Calculated properties

Task: estimate the r2SCAN+rVV10 result for C3H7NO2S [P21/c].
Answer: energy above the convex hull 124 meV atom⁻¹, E_coh per atom 4.25 eV per atom and density ρ 1.50 g/cc

Task: estimate the r2SCAN+rVV10 result for silver [P-3m1, #164].
Answer: ΔE_f 0.09 eV per atom

Task: estimate the DFT (r2SCAN) result for sodium hexafluoroarsenate [Fm-3m, #225].
Answer: K_0 26 GPa

Task: estimate the r2SCAN+rVV10 result for 121Sb Mössbauer spectroscopy of SnSbTe3 [P2_1/m, #11].
Answer: Sb Mössbauer shift δ (w.r.t. InSb) -5.62 mm/s, eQV_zz(Sb) 0.72 mm/s, EFG V_zz (Sb) -1.64 ×10²¹ V/m² and electric field gradient asymmetry η at the antimony nucleus 0.03